Computed values

We ran r²SCAN with HSE06 band edges on Vac<sub>O</sub> in tetragonal HfO<sub>3</sub>Sr (I4/mcm) (site 4a at 0 0 0.25, in the growth that favours it most) (remark: further charges may be stable; The perfect crystal gains by a distortion that a defect or a carrier set off in another calculation, so it is probably unstable at 0 K, and these numbers are for the undistorted form) and found that its E<sub>form</sub> (E<sub>F</sub> at midgap) is -1.02 eV. We ran r²SCAN with HSE06 band edges on Li on Cd's site in Na6CdCl8 (Fm-3m) (in the growth that favours it most) and found that its E<sub>form</sub> (E<sub>F</sub> at midgap) is 0.56 eV. When Li<sub>Cd</sub> in ordered Mg<sub>0.5</sub>Cd<sub>0.5</sub>Se (P3m1) (in the growth that favours it most) is calculated with r²SCAN+rVV10 with HSE06 band edges, the E<sub>form</sub> (E<sub>F</sub> at midgap) is 0.30 eV. When H<sub>i</sub> in paralstonite BaC<sub>2</sub>CaO<sub>6</sub> (in the growth that favours it most) is calculated with r²SCAN with HSE06 band edges, the E<sub>form</sub> (E<sub>F</sub> at midgap) is 1.93 eV. We ran r²SCAN with HSE06 band edges on F<sub>O</sub> in magnesium oxide MgO (in the growth that favours it most) (remark: further charges may be stable) and found that its E<sub>form</sub> (E<sub>F</sub> at midgap) is -0.50 eV. When C<sub>As</sub> in AsBBa<sub>3</sub>O<sub>3</sub> (P6<sub>3</sub>/mmc) (in the growth that favours it most) is calculated with r²SCAN with HSE06 band edges, the E<sub>form</sub> (E<sub>F</sub> at midgap) is 3.20 eV. We ran r²SCAN+rVV10 with HSE06 band edges on N<sub>O</sub> in C<sub>12</sub>H<sub>6</sub>Li<sub>2</sub>O<sub>4</sub> (P2<sub>1</sub>/c) (site 4e at 0.08 0.04 0.69, in equilibrium with the phases into which the crystal would decompose) and found that its E<sub>form</sub> (E<sub>F</sub> at midgap) is 2.72 eV. We ran r²SCAN+rVV10 with HSE06 band edges on F<sub>S</sub> in bismuth indium gallium sulfide BiIn<sub>2</sub>GaS<sub>6</sub> (P2<sub>1</sub>/m) (site 2e at 0.46 0.25 0.73, in the growth that favours it most) (remark: further charges may be stable) and found that its E<sub>form</sub> (E<sub>F</sub> at midgap) is 0.38 eV. We ran r²SCAN with HSE06 band edges on N<sub>O</sub> in C<sub>2</sub>CaO<sub>6</sub>Sr (Pmc2<sub>1</sub>) (site 4c at 0.21 0.49 0.04, in the growth that favours it most) (remark: further charges may be stable) and found that its E<sub>form</sub> (E<sub>F</sub> at midgap) is 2.03 eV. We ran r²SCAN+rVV10 with HSE06 band edges on Bi<sub>Sb</sub> in orthorhombic BiSbSe<sub>3</sub> (in the growth that favours it most) and found that its E<sub>form</sub> (E<sub>F</sub> at midgap) is 0.01 eV. We ran r²SCAN with HSE06 band edges on I<sub>Se</sub> in PRuSe (P2<sub>1</sub>/c) (in the growth that favours it most) and found that its E<sub>form</sub> (E<sub>F</sub> at midgap) is 2.56 eV. When S<sub>Cd</sub> in rock-salt CdS (in the growth that favours it most) is calculated with r²SCAN with HSE06 band edges (remark: further charges may be stable), the E<sub>form</sub> (E<sub>F</sub> at midgap) is 1.11 eV. We ran r²SCAN with HSE06 band edges on Cl<sub>O</sub> in scheelite O<sub>4</sub>ScV (in the growth that favours it most) (remark: further charges may be stable) and found that its E<sub>form</sub> (E<sub>F</sub> at midgap) is 1.42 eV. We ran r²SCAN with HSE06 band edges on Cu<sub>i</sub> in alpha-N<sub>5</sub>P<sub>3</sub> (C2/c) (in equilibrium with the phases into which the crystal would decompose) and found that its E<sub>form</sub> (E<sub>F</sub> at midgap) is 2.92 eV. When Li<sub>Cd</sub> in CdCu<sub>2</sub>SSe<sub>3</sub>Si (Cm) (in the growth that favours it most) is calculated with r²SCAN with HSE06 band edges, the E<sub>form</sub> (E<sub>F</sub> at midgap) is 0.00 eV. When Mg<sub>Al</sub> in aluminum arsenide AlAs (in the growth that favours it most) is calculated with r²SCAN with HSE06 band edges (remark: further charges may be stable), the E<sub>form</sub> (E<sub>F</sub> at midgap) is 0.46 eV. We ran r²SCAN+rVV10 with HSE06 band edges on Se on Sb's site in tetradymite-type Sb2Te2Se (R-3m) (in the growth that favours it most) and found that its E<sub>form</sub> (E<sub>F</sub> at midgap) is 1.02 eV. When N on O's site in Sr2GaTaO6 (I4/m) (site 4e at 0 0 0.25, in the growth that favours it most) is calculated with r²SCAN with HSE06 band edges (remark: further charges may be stable), the E<sub>form</sub> (E<sub>F</sub> at midgap) is 1.43 eV. We ran r²SCAN with HSE06 band edges on Te<sub>i</sub> in wurtzite BeTe (in the growth that favours it most) and found that its E<sub>form</sub> (E<sub>F</sub> at midgap) is 4.24 eV. We ran r²SCAN with HSE06 band edges on Vac<sub>Zr</sub> in ordered Zr<sub>0.5</sub>Ti<sub>0.5</sub>O<sub>2</sub> (P2/c) (in the growth that favours it most) and found that its E<sub>form</sub> (E<sub>F</sub> at midgap) is 3.76 eV. We ran r²SCAN with HSE06 band edges on S<sub>i</sub> in ordered Cd<sub>0.25</sub>Zn<sub>0.75</sub>S (P-43m) (in the growth that favours it most) and found that its E<sub>form</sub> (E<sub>F</sub> at midgap) is 2.00 eV. When Tm<sub>Bi</sub> in bismuth magnesium selenide Bi<sub>2</sub>MgSe<sub>4</sub> (R-3m) (in the growth that favours it most) is calculated with r²SCAN+rVV10 with HSE06 band edges, the E<sub>form</sub> (E<sub>F</sub> at midgap) is 0.24 eV. We ran r²SCAN with HSE06 band edges on In on Cd's site in Cd2(SO4)(OH)2 (C2/c) (in the growth that favours it most) (remark: further charges may be stable) and found that its E<sub>form</sub> (E<sub>F</sub> at midgap) is -0.20 eV. We ran r²SCAN with HSE06 band edges on Bi vacancy in BiBO3 (P21/c) (in the growth that favours it most) and found that its E<sub>form</sub> (E<sub>F</sub> at midgap) is 1.06 eV. When N<sub>O</sub> in CdGaNO (Pca2<sub>1</sub>) (in equilibrium with the phases into which the crystal would decompose) is calculated with r²SCAN with HSE06 band edges, the E<sub>form</sub> (E<sub>F</sub> at midgap) is 1.91 eV. When Au on the Sm site in Sm3Au3Bi4 (I-43d, cubic) (optimal growth conditions for forming the defect) is calculated with r²SCAN+rVV10 with HSE06 band edges (remark: further charges may be stable), the E<sub>form</sub> (E<sub>F</sub> at midgap) is 1.67 eV. When Al<sub>Zn</sub> in AsPRb<sub>2</sub>Zn<sub>2</sub> (P-6m2) (site 1f at 2/3 1/3 0.5, in the growth that favours it most) is calculated with r²SCAN+rVV10 with HSE06 band edges, the E<sub>form</sub> (E<sub>F</sub> at midgap) is 0.74 eV. When Vac<sub>O</sub> in strontium calcium hafnium oxide SrCa<sub>3</sub>Hf<sub>4</sub>O<sub>12</sub> (Pm) (site 1b at 0.09 0.5 0.49, in the growth that favours it most) is calculated with r²SCAN with HSE06 band edges (remark: further charges may be stable), the E<sub>form</sub> (E<sub>F</sub> at midgap) is -0.88 eV. We ran r²SCAN with HSE06 band edges on F<sub>Se</sub> in ordered ZnSe<sub>0.875</sub>S<sub>0.125</sub> (F-43m) (site 24g at 0.5 0.25 0.25, in the growth that favours it most) and found that its E<sub>form</sub> (E<sub>F</sub> at midgap) is 1.09 eV. We ran r²SCAN with HSE06 band edges on Zr<sub>Sr</sub> in O<sub>8</sub>P<sub>2</sub>SrZr (P-1) (in the growth that favours it most) (remark: further charges may be stable) and found that its E<sub>form</sub> (E<sub>F</sub> at midgap) is 1.19 eV. When Vac<sub>Cl</sub> in C<sub>10</sub>Cl<sub>8</sub> (P2<sub>1</sub>/c) (site 4e at 0.25 0.57 0.26, in equilibrium with the phases into which the crystal would decompose) is calculated with r²SCAN+rVV10 with HSE06 band edges, the E<sub>form</sub> (E<sub>F</sub> at midgap) is 2.15 eV. We ran r²SCAN with HSE06 band edges on Ga on Zn's site in spinel ZnGa2O4 (Fd-3m) (in the growth that favours it most) (remark: further charges may be stable) and found that its E<sub>form</sub> (E<sub>F</sub> at midgap) is -1.54 eV.